First-principles data

crystal	symmetry	case	measured	theory	remark	result
CrNi9Cu2	P4/mmm	-	-	r²SCAN	-	worst-axis ρ0λ 15.1 ×10⁻¹⁶ Ω m²; spin polarization of the current -5 %
Pt2NiAg	R-3m, No. 166	(11-20) surface, 6.8 Å thick layer	-	r²SCAN	-	work function Φ 4.61 eV
ScPdCdZn	F-43m	-	-	HSE	-	bulk modulus B 96 GPa
Zn2InGa8	Cm, No. 8	-	-	r²SCAN	-	zz component of the Zn electric-field-gradient tensor in its principal axis system 2.25 ×10²¹ V/m²; asymmetry parameter η of the Zn EFG tensor 0.65; magnitude of CQ(Zn) 6.64 MHz; highest Zn NQR frequency 1.86 MHz; zz component of the In electric-field-gradient tensor in its principal axis system -9.07 ×10²¹ V/m²; asymmetry parameter η of the In EFG tensor 0.42
cadmium indium selenide	I-42m, No. 121	-	-	r²SCAN+rVV10	-	maximum phonon wavenumber 239 cm^-1; highest Γ-point LO phonon wavenumber 237 cm^-1; average phonon wavenumber 132 cm^-1; Debye temperature ΘD based on the mean phonon frequency ⟨ω⟩ 254 K; widest gap in the phonon density of states 30 cm^-1; ZPVE 24.6 meV/atom
Hf6N5	C2/m, No. 12	-	-	r²SCAN	-	unscreened Drude plasma energy 4.05 eV; lowest bare plasma energy over all polarisations 3.54 eV; lowest plasmon energy 19.20 eV; Q_LSP (−ε′/ε″) at 633 nm 0.38; solar absorptance of an opaque sample 35 %; luminous transmittance of a 10 nm thick film 19 %
Rb2KSbSe4	I-42m, No. 121	-	-	r²SCAN+rVV10	-	zz component of the Rb electric-field-gradient tensor in its principal axis system -5.96 ×10²¹ V/m²; asymmetry parameter η of the Rb EFG tensor 0.21; magnitude of CQ(Rb) 19.2 MHz; highest Rb NQR frequency 9.69 MHz; zz component of the K electric-field-gradient tensor in its principal axis system -2.55 ×10²¹ V/m²; asymmetry parameter η of the K EFG tensor 0.00
K4Li4SeSTe2	I4mm, No. 107	-	-	WC	-	cell volume per atom 25.9 Å³/atom
zinc-blende ZnS	F-43m, No. 216	-	bulk modulus 77.1 GPa (sphalerite, 298 K, adiabatic)	HSEsol	-	bulk modulus B 82 GPa
Sc8IrGa3	P6_3mc, No. 186	-	-	r²SCAN	-	worst-axis ρ0λ 491 ×10⁻¹⁶ Ω m²
NaZn2GaSe4	I-42m	-	-	r²SCAN+rVV10	-	formation energy from the elements -0.86 eV per atom
BeZn3Se4	I-42m, No. 121	-	-	r²SCAN	-	lowest zone-center optical phonon frequency (negative if imaginary) 80.73 cm^-1
Ba2PtPdPb4	Amm2, No. 38	-	-	r²SCAN	-	cell volume per atom 28.9 Å³/atom
silicon(IV) oxide	I-42d, No. 122	Si 2p3/2 level	-	HSE	-	EB measured from E_VBM 98.87 eV
AgPN2	I-42d, No. 122	-	-	optB88-vdW	-	calculated bandgap 1.94 eV
V2RhIr3	Cmmm, No. 65	-	-	r²SCAN + spin-orbit coupling	-	V orbital moment for magnetization along the a axis 0.002 μB; Rh orbital moment for magnetization along the a axis 0.009 μB; m_orb(V) for M ∥ c 0.012 μB
Au4GaBi5	C2/m, No. 12	-	-	r²SCAN+rVV10	-	hyperbolic window width 0.00 eV; average interband ε₂ between 800 and 2500 nm 65
Al2BN2P	Imm2, No. 44	-	-	GGA-PBEsol	doubtful	ε∞ (isotropic average) 6.917; mean κ_lat (T = 300 K) 105.7 W/m·K; mean κ_lat of the monoisotopic crystal at T = 300 K 106.8 W/m·K; mean long-wavelength refractive index 2.630
1:2 ordered perovskite barium magnesium tantalum oxide	-	substitutional Fe on the Mg site (FeMg), under the most favorable growth conditions for the defect	-	r²SCAN with HSE06 band edges	further charges may be stable	formation energy E_f of the defect with charge +2 for a Fermi level at the top of the valence band -4.01 eV; formation energy E_f of the defect with charge +1 for a Fermi level at the top of the valence band -2.99 eV; formation energy E_f of the defect with charge -1 for a Fermi level at the top of the valence band 4.50 eV
InGaP2(001) with a NiAs overlayer	-	-	-	r²SCAN	-	interface energy per unit area 0.80 J/m2
Fe5Sb(PO4)6	P1	-	-	r²SCAN+U	-	net magnetization 0.08 Bohr magnetons per atom
Ru3Al2B2	Cmmm, No. 65	-	-	r²SCAN	-	elastic modulus c44 116 GPa; elastic modulus c55 150 GPa; elastic modulus c66 102 GPa
Sc4Pd5In	P4/mmm, No. 123	-	-	BLYP	-	DOS within ~0.2 eV of EF 0.645 states/eV per atom
Y6AgIn3	P2_1/m, No. 11	-	-	r²SCAN	-	number of electrons in occupied 4d states per Y atom 2.1; yttrium 4d band centre (filled states only, Fermi level at zero) -1.53 eV; number of electrons in occupied 4d states per Ag atom 9.7; silver 4d band centre (filled states only, Fermi level at zero) -5.08 eV; number of electrons in occupied 5s states per In atom 1.2; indium 5s band centre (filled states only, Fermi level at zero) -5.74 eV